DFT results

crystal & symmetry & system & method & remark & result \\
\hline
YPd2Si & P63/mmc & (10-10) surface, 7.3 Å film & PBEsol+DMFT & - & largest lasting magnetic moment of any d shell in the paramagnetic regime 0.027 Bohr magnetons; largest instantaneous d-shell magnetic moment 0.761 Bohr magnetons; ratio of the quasiparticle effective mass to the band mass 1.012 \\
Os$_7$ScHo$_2$B$_2$ & R3m & - & r²SCAN & - & atomic volume 15.3 Å3/atom \\
MgMn5Ti(PO4)6 & P1 & - & r²SCAN+U & - & formation enthalpy -2.48 eV atom⁻¹ \\
Pd$_6$YGe & P4/mmm & - & r²SCAN & - & atomic volume 16.0 Å3/atom \\
Ca3Cu2Zn4 & C2/m & - & r²SCAN & - & second-order elastic constant C$_{44}$ 19.6 GPa; second-order elastic constant C$_{55}$ 11.4 GPa; second-order elastic constant C$_{66}$ 24.0 GPa; second-order elastic constant C$_{15}$ 0.4 GPa; second-order elastic constant C$_{25}$ -6.7 GPa; second-order elastic constant C$_{35}$ -7.9 GPa \\
EuIr$_{2}$P$_{2}$ & P3$_{2}$21 & - & Boltzmann equation in r²SCAN & without scattering by spins & r2SCAN Boltzmann-transport lattice thermal conductivity anisotropy (highest/lowest direction) at room temperature 1.83; lowest principal lattice thermal conductivity at room temperature from the phonon Boltzmann equation with r2SCAN force constants 4.34 W m-1 K-1; orientationally averaged κ$_{lat}$ at room temperature from r2SCAN 5.54 W m-1 K-1 \\
C20H18O2 & P21/c & - & r²SCAN+rVV10 & - & formation energy relative to the convex hull 187 meV per atom; cohesive energy 5.13 eV atom⁻¹; crystallographic density D$_x$ 1.33 g/cm^3 \\
Ba$_3$Si$_6$O$_9$N$_4$ & P3 & hole transport & HSE06 + SOC & The holes are so heavy that they may hop rather than move in bands, which the calculation assumes & largest ratio of power factor to scattering time at room temperature 10 ×10¹⁰ W/(m K² s); largest ratio of power factor to scattering time at 600 K 11 ×10¹⁰ W/(m K² s); largest ratio of power factor to scattering time at 900 K 10 ×10¹⁰ W/(m K² s) \\
Pa$_2$MgS$_5$ & Pbam & - & r²SCAN & - & atomic volume 20.5 Å3/atom \\
MoSI & F$\bar{4}$3m & - & r²SCAN & - & calculated E$_g$ 1.08 eV \\
orthorhombic ScAlO$_3$(110)/rhombohedral Th$_3$N$_4$(0001) interface & - & - & r²SCAN+rVV10 with HSE06 band edges & - & valence band lineup (ScAlO$_3$ measured from Th$_3$N$_4$) -2.79 eV; conduction band lineup (ScAlO$_3$ measured from Th$_3$N$_4$) 1.51 eV \\
anatase TiO2 & I41/amd & Y on Ti's site next to a vacancy of O & r²SCAN & Y_Ti–v_O(+1) is lower with its parts further apart & binding energy for $\mathrm{Y_{Ti}}$′ + $\mathrm{v_{O}}^{••}$ -> ($\mathrm{Y_{Ti}}$–$\mathrm{v_{O}}$)$^{•}$ (isolated defects minus complex) 0.25 eV \\
MnYSi & P4/nmm & - & r²SCAN & - & d ln μ/d ln V of the magnetic moment μ 0.62; bulk modulus −V(∂P/∂V) 85.4 GPa \\
GaLiSeS & I2$_1$2$_1$2$_1$ & - & DD-r²SCANH & - & calculated minimum direct band gap 4.358 eV \\
PtCuSbS$_2$ & Cmc2$_1$ & - & r²SCAN & - & Sb 5p orbital occupancy per atom 2.9; barycentre of the filled part of the Sb 5p band referenced to the Fermi energy -4.84 eV; S 3p orbital occupancy per atom 4.7; barycentre of the filled part of the S 3p band referenced to the Fermi energy -4.19 eV \\
Mo$_3$V$_5$ & P4/mmm & - & GGA-PBEsol & - & lowest zone-center optical phonon frequency (negative if imaginary) 33.11 cm⁻¹ \\
Zn$_2$HgCd$_3$Se$_6$ & Cm & - & r²SCAN & - & directional harmonic mean hole mass ⟨1/m$_h$*⟩⁻¹ 0.205 mₑ; largest normal-mode wavenumber at the simulation cell's Brillouin-zone center 218.4 cm⁻¹; energy relative to the composition-weighted average of Hg$_2$ZnSe$_3$ and Cd$_2$ZnSe$_3$ in their P3m1 forms 1.429 meV per atom \\
SnMnSrBr$_6$ & P$\bar{3}$1c & - & r²SCAN+U+rVV10 & - & effective mass of holes in the a–b plane 1.6 mₑ; effective mass of holes in the c direction 1.4 mₑ \\
C$_{13}$H$_{13}$NO$_5$ & Pc & - & r²SCAN+rVV10 & - & N 2p orbital occupancy per atom 2.9; barycentre of the filled part of the N 2p band referenced to the valence band edge E$_v$ -6.21 eV \\
HgCa$_2$Br$_6$ & C2/m & - & HSE & - & calculated monolayer bandgap E$_g$ 3.52 eV \\
tetragonal BaWO$_4$(101)/monoclinic HfZrO$_4$(001) [ferroelectric hafnia (100)] & - & - & r²SCAN+rVV10 & - & ideal work of separation (W$_{sep}$) 0.697 J/m^2; shortest film–substrate distance 2.16 Å; interface dipole potential step ΔV -2.51 eV \\
Mg$_4$Sb$_2$O$_9$ & P$\bar{3}$c1 & absolute temperature 600 K & r²SCAN & - & third-order force as a percentage of the second-order force for classical thermal displacements 20; percentage contribution of four-phonon processes to the scattering of heat-carrying phonons 5; tunnelling contribution as a percentage of thermal conductivity 13 \\
a-Si$_3$N$_4$ & - & As-on-Si substitution, mean across sites & HSE & this method failed its lab check in oxides; a learned potential made the glass & U_eff = E(q+1) + E(q−1) − 2E(q) at q = 0 -0.58 eV \\
Ba$_3$GeO & I4/mcm & - & r²SCAN+rVV10 & - & formation energy relative to the convex hull 9 meV per atom; cohesive energy 4.27 eV atom⁻¹; crystallographic density D$_x$ 5.47 g/cm^3 \\
a-Se$_{0.63}$As$_{0.37}$ & - & - & r²SCAN+rVV10 & a learned potential made the glass & ε$_∞$ 8.15; total static dielectric constant 11.2 \\
SnBe$_2$GeP$_4$ & I$\bar{4}$ & Pb-on-Ge substitution, substitution level 1/4 & HSE & - & calculated maximum gap around the Fermi energy 1.415 eV; calculated gap between the highest occupied and lowest unoccupied levels 1.415 eV \\
wurtzite AlN & - & defect pair of a Li-on-Al substitution and a Ca-on-Al substitution & PBE0 & - & metastable (0/−) charge transition level above the VBM 2.06 eV; metastable (−/2−) charge transition level above the VBM 2.01 eV \\
ZnBa$_2$H$_6$ & P$\bar{3}$m1 & +1.2% isotropic strain within the (0001) plane & r²SCAN & - & calculated minimum direct band gap 2.023 eV \\
Ir$_6$Nb$_4$Ta$_3$ & R$\bar{3}$m & in the Ta$_3$Nb$_4$Co$_6$ lattice & GGA-PBEsol & - & electronic DOS in a window of about ±0.4 eV centered on the Fermi energy 0.702 states/eV per atom \\
SnRh$_2$Cr & I4/mmm & uniaxially strained by +2% along [110] & r²SCAN & - & atomic volume 15.3 Å3/atom \\
(100)-oriented NbSr$_2$O$_3$N surface & Cmcm & O termination above Sr & r²SCAN & - & surface energy 0.76 J/m^2 \\
epsilon-In$_2$S$_3$ & - & S on the In site, in the growth environment that most promotes this defect & r²SCAN with HSE06 band edges & further charges may be stable & formation energy (E$_F$ = E$_g$/2) 1.71 eV \\